Crystal	Symmetry	Functional	Remark	Result
Cu2Ge2Te3	C2221	r²SCAN+rVV10	-	volume of the conventional unit cell 1454 Å³; number of atoms in the cell 56; volume per atom 25.96 Å³
LiHgAl3Si3O12	P-1	r2SCAN	-	volume of the conventional unit cell (Z = 2) 419.2 Å³
Ba6SbO4(AsO4)3	R3m	r2SCAN	-	volume of the conventional unit cell (hexagonal axes, 78 atoms) 1267 Å³; volume per atom 16.24 Å³
BaBi₂Zn	I4/mmm	r2SCAN	-	volume of the conventional unit cell (16 atoms) 518.4 Å³
Pt4Co4Si3Ge	Pm	PET-OMat-S (machine-learned potential)	-	volume of the conventional unit cell 156.5 Å³; number of atoms in the cell 12
Br₆Cl₃Cs₃Sb₂	P-3m1	r²SCAN+rVV10	-	volume of the conventional unit cell 486.5 Å³; number of formula units Z 1; volume per atom 34.75 Å³
ClCs₄O₁₂	Im-3	r2SCAN	-	volume of the conventional unit cell 766.4 Å³; number of formula units Z 2
Cr₄NbTa	F-43m	PBEsol	-	volume of the conventional unit cell 322.7 Å³; number of formula units Z 4
InRu₃Sc₄	P4/mmm	PET-OMat-S (machine-learned potential)	-	volume of the conventional unit cell (Z = 1) 143.2 Å³
RbH8InN4	P4/n	PBEsol	-	volume of the conventional unit cell 312.4 Å³; number of formula units Z 2
Se₅Ta₂	C2/m	MACE-MPA-0 (machine-learned potential)	doubtful: it relaxed to a cell whose proportions differ from the given one's by over 8%	volume of the conventional unit cell (14 atoms) 502.0 Å³
C₂Nb₄SnZn	P-6m2	r2SCAN	-	volume of the conventional unit cell 121.5 Å³; number of formula units Z 1
LaNi4Si	Cmmm	SG4	-	volume of the conventional unit cell (12 atoms) 166.5 Å³
Ag₃AuIn₂O₂₄S₆	P-1	r²SCANh	-	volume of the conventional unit cell (36 atoms) 494.6 Å³
Hf2TaC2N	P-3m1	PBE	-	volume of the conventional unit cell (Z = 1) 69.92 Å³
Al₅GaP₆	Pmm2	PET-OMAD-S (machine-learned potential)	-	volume of the conventional unit cell 244.9 Å³; number of atoms in the cell 12